{"compound": "TlBiTe2", "space_group": "R-3m", "method": "r2SCAN+rVV10", "Cv (T = 50 K) [J/(mol K)]": 70.8, "Cv (T = 100 K) [J/(mol K)]": 90.8, "Cv (T = 200 K) [J/(mol K)]": 97.2, "Cv (T = 298 K) [J/(mol K)]": 98.8, "Cv (T = 600 K) [J/(mol K)]": 99.6, "Cv (T = 1000 K) [J/(mol K)]": 99.6}
{"compound": "KLaFe(CN)6 (potassium lanthanum hexacyanoferrate(II))", "space_group": "P-31c", "method": "r²SCAN", "Cv (T = 50 K) [J/(mol K)]": 69, "Cv (T = 100 K) [J/(mol K)]": 130, "Cv (T = 200 K) [J/(mol K)]": 214, "Cv (T = 298 K) [J/(mol K)]": 261, "Cv (T = 600 K) [J/(mol K)]": 314, "Cv (T = 1000 K) [J/(mol K)]": 342}